Calculated properties

We ran r2SCAN+U+rVV10 on monoclinic cesium thallium copper chloride (Cs$_{2}$TlCu$_{2}$Cl$_{6}$) (C2/m) and found that its Fermi-level density of states is 0.26 per eV per atom.
We ran HSEsol on antifluorite sodium selenide (Fm$\bar{3}$m) and found that its computed minimum direct band gap is 2.94 eV.
When orthorhombic Ag$_{3}$Al intermetallic (Imm2) is calculated with RPA@r2SCAN (remark: doubtful: it includes the strain energy of another functional's geometry), the formation energy from the elements is -0.05 eV per atom.
When orthorhombic La$_{2}$NiRu intermetallic (Amm2) is calculated with r2SCAN, the formation energy from the elements is -0.23 eV per atom.
When trigonal titanium chromium selenide (TiCrSe$_{2}$) (P$\bar{3}$1m) is calculated with r2SCAN (remark: doubtful), the DOS within ~0.4 eV of E$_{F}$ is 0.709 states/eV per atom, the spin polarisation near the Fermi level is -26.20 %, the maximum zone-centre phonon frequency ω$_{max}$ of the modelled cell is 240.8 cm⁻¹ and the highest spin moment of any atom is 3.791 Bohr magnetons.
When monoclinic CsC$_{3}$ON$_{3}$ (P2$_{1}$/c) is calculated with r2SCAN, the splitting of the top two valence bands is 0.00 eV.
When monoclinic Cu$_{5}$AgAl$_{6}$ intermetallic (P2/m) is calculated with r2SCAN, the Cu–Al nearest-neighbor distance is 2.55 Å and the Ag–Al nearest-neighbor distance is 2.68 Å.
We ran Boltzmann equation in r2SCAN on tetragonal zinc beryllium telluride (ZnBe$_{4}$Te$_{5}$) (I$\bar{4}$) (temperature: 300) and found that its average lattice thermal conductivity at room temperature (r2SCAN) is 22.2 W/m-K, its lattice thermal conductivity along the least conductive direction at room temperature (BTE, r2SCAN) is 22.06 W/m-K, its highest-to-lowest directional ratio of lattice thermal conductivity κ$_{l}$ at room temperature obtained by solving the BTE with r2SCAN force constants is 1.01, its average phonon linewidth-to-frequency ratio at room temperature from the Boltzmann transport equation with r2SCAN is 0.50 % and its proportion of κ$_{L}$ due to wave-like phonon tunnelling at room temperature (Boltzmann equation, r2SCAN) is 0.00 %.
We ran r2SCAN+rVV10 on rhombohedral sodium promethium selenide (NaPmSe$_{2}$) (R$\bar{3}$m) and found that its V$_{zz}$(Na) is -0.022 ×10²¹ V/m², its quadrupole asymmetry parameter for sodium is 0.00, its size of the Na NMR quadrupolar coupling C$_{Q}$ is 0.056 MHz, its highest nuclear quadrupole resonance frequency of sodium is 0.028 MHz, its V$_{zz}$(Se) is -0.064 ×10²¹ V/m² and its quadrupole asymmetry parameter for selenium is 0.00.
We ran PBEsol on rhombohedral LaPdCuZn intermetallic (R3m) (-3.6% (11$\bar{2}$0) biaxial strain, out-of-plane dimension fixed) (remark: doubtful: two programs disagree under PBEsol) and found that its energy relative to the unstrained structure is 31.14 meV/atom.
We ran r2SCAN on KIn3Cr2O8(OH)6 (R-3m) and found that its rms displacement of O along c at 298 K is 0.119 Å, its u$_{rms}$,⊥c(O, 298 K) is 0.125 Å, its rms displacement of H along c at 298 K is 0.204 Å and its u$_{rms}$,⊥c(H, 298 K) is 0.153 Å.
When orthorhombic Co$_{2}$Au$_{2}$In$_{3}$Sn intermetallic (Pmm2) is calculated with SOGGA, the DOS within ~0.2 eV of E$_{F}$ is 0.750 states/eV per atom, the spin polarisation near the Fermi level is -37.35 % and the highest spin moment of any atom is 0.952 Bohr magnetons.
When C5H2N2O6U (C2/c) is calculated with r2SCAN+rVV10, the number of electrons in occupied 6d states per U atom is 1.7, the VBM-referenced center of mass of the occupied U 6d partial DOS is -3.69 eV, the number of electrons in occupied 5f states per U atom is 2.6, the VBM-referenced center of mass of the occupied U 5f partial DOS is -1.81 eV, the number of electrons in occupied 2p states per C atom is 2.3 and the VBM-referenced center of mass of the occupied C 2p partial DOS is -5.45 eV.
When TaSi$_{2}$(0001) on top of VTc(111) is calculated with r2SCAN+rVV10, the interfacial work of separation is 4.94 J m⁻², the shortest interatomic distance across the interface is 2.35 Å and the work function of the film minus that of the substrate is 0.23 eV.
When tetragonal La$_{5}$Fe$_{2}$Cu intermetallic (I4/mcm) is calculated with r2SCAN, the worst-axis ρ$_{0λ}$ is 31.7 ×10⁻¹⁶ Ω m².
When monoclinic C$_{14}$H$_{18}$I$_{2}$N$_{2}$P$_{2}$ (P2$_{1}$) is calculated with r2SCAN+rVV10, the formation energy from the elements is -0.07 eV per atom.